Simulation summary

At the SG4 level, SbSeCl (space group C2) (remark: doubtful: it includes the strain energy of another functional's geometry) shows a total-energy difference E − E(ordered P21/m) of 80.48 meV/atom. At the r2SCAN+rVV10 level, C18H28Cl4N4O10S2Zn (space group P-1) shows an electron effective mass for density of states calculations of 16 mₑ, an electron effective density of states (Nc) at 300 K of 1.6e+21 per cm³, a splitting between the lowest and second-lowest conduction bands of 0.33 eV, a hole effective mass of 5.1 mₑ, a hole DOS mass mdh of 6.7 mₑ and an effective valence band density of states (300 K) of 4.4e+20 per cm³. At the r2SCAN level, Fe4Pt5Zn (space group P4/mmm, tetragonal) shows a DOS at the Fermi level of 0.54 per eV per atom. At the r2SCAN+rVV10 level, Ag2SnSbSe4 (space group I4/mmm) shows a C_abs/V of a small sphere in water (400–700 nm) of 21 μm²/μm³ and a C_abs/V of a small sphere in water (700–1350 nm) of 5.3 μm²/μm³.